compound, symmetry, theory, result
Sn2TiGeS4Se4, "C2, #5", r2SCAN, cell volume (24 atoms) 686.8 Å³
Ca2ZnSeO6, "R-3, #148", r2SCAN, "unit cell volume (hexagonal axes, Z = 3) 328.9 Å³; volume per atom 10.96 Å³"
Zn3SSe2, "P3m1, #156", HSE06, volume of the unit cell 265.0 Å³; number of atoms in the cell 12
SnGe2O6, "C2/c, #15", r2SCANh, unit cell volume (Z = 4) 474.8 Å³
Cd3ZnTe2Se2, Cmm2, SevenNet-0 (machine-learned potential), conventional cell volume 500.7 Å³; number of atoms in the cell 16
Ba4LaBiSe4, "P4/nmm, #129", PBE, unit-cell volume (Z = 2) 737.8 Å³
CaBeSi2S6, "P1, #1", r2SCAN+rVV10, unit cell volume 203.8 Å³; number of atoms in the cell 10
Sn5Ge4Si, "I-4, #82", HSE03, cell volume V 571.5 Å³; number of atoms in the cell 20; volume per atom 28.58 Å³